Computed values

r2SCAN+U run on triclinic Fe2GdMgO6 (#1) finished: m_h* at 9° from [110] = 0.86 m0, m_h* at 13° from [1−10] = 1.0 m0